DFT results

Formula & Space group & System & Theory & Bulk modulus B [GPa] \\
\hline
ordered ZnS0.4Te0.6 & R3m, rhombohedral & - & Stillinger-Weber (force field) & 88 \\
NbRh5Ga4 & P4/mmm & - & DFT-r2SCAN & 220 \\
Ir3Nb & P6_3/mmc, hexagonal & - & DFT-r2SCAN & 338 \\
AlHfPd6 & Amm2, orthorhombic & - & PET-MAD-S 1.6 (machine-learned potential) & 160 \\
C6H26As2Mn3N8S6 & P-1, triclinic & - & r2SCAN+rVV10 & 22 \\
Ca3LaSb3 & P2_13, cubic & - & r2SCAN+rVV10 & 46 \\
SrSn3F12 & P21 & - & DFT-r2SCAN & 16 \\
tricalcium tungstate (Ca3WO6) & P2_1/c, monoclinic & - & DFT-r2SCAN & 132 \\
MAB phase manganese aluminum boride & - & - & DFT-r2SCAN & 138 \\
BiMnNi6 & R-3m, rhombohedral & periodic 2/2 multilayer & PET-OMat-S (machine-learned potential) & 154 \\
GaPd4Sn3Y2 & P-4m2, tetragonal & - & DFT-r2SCAN & 110 \\
KLi2As & R3m & - & PET-OMat-S+D3(BJ) (machine-learned potential) & 21 \\
Co2Ga2Sn & P-3m1 & - & DFT-r2SCAN & 126 \\
Al3Ni2Ta & P4/mmm, tetragonal & - & DFT-PBEsol & 172 \\
Hf3N5Ti3 & C2/m, monoclinic & - & DFT-r2SCAN & 230 \\
BaLa2Se6Sr & Cm, monoclinic & - & DFT-PBEsol & 31 \\
Au4Ba3 & Immm, orthorhombic & - & DFT-r2SCAN & 38 \\
Ir2MgSc4 & R-3m, rhombohedral & - & DFT-r2SCAN & 107 \\
BCuF5 & P2_1/c, monoclinic & - & r2SCAN+U+rVV10 & 22 \\
Ga5InP4Sb2 & P3m1, trigonal & - & PET-OMAD-S (machine-learned potential) & 64 \\
RuTi3 & Cmcm, orthorhombic & - & SevenNet-0 (machine-learned potential) & 131 \\
NbP8Si4Ta & Pm, monoclinic & - & r2SCAN+D4 & 51 \\
CoCr2P3 & Pm, monoclinic & - & DFT-r2SCAN & 126 \\
O12Sr4TaTi3 & Im-3m, cubic & - & r2SCAN+U & 185 \\
BaBi2CaMg4Sb2 & Cm, monoclinic & - & DFT-PBEsol & 38 \\
CPY4 & C2/c, monoclinic & - & r2SCAN+rVV10 & 61 \\
Bi4Te5S & C2/m & - & r2SCAN+rVV10 & 30 \\
SSc7 & Cmcm, orthorhombic & - & DFT-r2SCAN & 65 \\
CuF7P & Imma, orthorhombic & - & DFT-r2SCAN & 20 \\
Ac2SeH4 & R-3m & on the lattice of Ac2SH4 & SevenNet-0 (machine-learned potential) & 77 \\
AuGaY2 & Amm2, orthorhombic & - & DFT-r2SCAN & 80 \\
Al3Ca2InO8 & Pm, monoclinic & - & DFT-HSE06 & 151 \\